Simulation summary

At the r2SCAN+rVV10 level, H₂BOF₃ (space group P2₁/c, #14) shows a Vzz at the B nucleus of 0.47 ×10²¹ V/m², a B-site field-gradient asymmetry parameter of 0.64, a magnitude of CQ(B) of 0.462 MHz, a highest B NQR frequency of 0.246 MHz, a Vzz at the O nucleus of -14.6 ×10²¹ V/m² and an O-site field-gradient asymmetry parameter of 0.30.
At the r2SCAN+U level, Ba₂CoF₆ (barium cobalt fluoride) (space group I4/mmm, #139) shows a Vzz at the Ba nucleus of 1.42 ×10²¹ V/m², a Ba-site field-gradient asymmetry parameter of 0.01, a magnitude of CQ(Ba) of 8.13 MHz, a highest Ba NQR frequency of 4.06 MHz, a Vzz at the Co nucleus of 9.78 ×10²¹ V/m² and a Co-site field-gradient asymmetry parameter of 0.44.
At the r2SCAN level, Ti2CrRh (space group P4/mmm) shows a Vzz at the Ti nucleus of -0.30 ×10²¹ V/m², a Ti-site field-gradient asymmetry parameter of 0.06, a magnitude of CQ(Ti) of 1.77 MHz, a highest Ti NQR frequency of 0.380 MHz, a Vzz at the Cr nucleus of -2.85 ×10²¹ V/m² and a Cr-site field-gradient asymmetry parameter of 0.00.
According to r2SCAN, Na2ZnTi3O8 (space group R3m) has a Vzz at the Zn nucleus of 18.0 ×10²¹ V/m², a Zn-site field-gradient asymmetry parameter of 0.00, a magnitude of CQ(Zn) of 53.2 MHz, a highest Zn NQR frequency of 15.9 MHz, a Vzz at the Ti nucleus of 4.69 ×10²¹ V/m² and a Ti-site field-gradient asymmetry parameter of 0.27.